Computed values

| crystal | symmetry | method | resistivity times mean free path along worst axis [×10⁻¹⁶ Ω m²] |
|---|---|---|---|
| TaPt₁₄Cu | P4/mmm | r2SCAN | 9.95 |